formula  space group  functional  remark  result
Ir3ScB2  P6/mmm  DFT-r2SCAN  the magnetic order is undecided  magnetic moment per formula unit 0.00 μB
TlPdRa  C2/m  DFT-r2SCAN  -  magnetic moment 0.00 μB/formula unit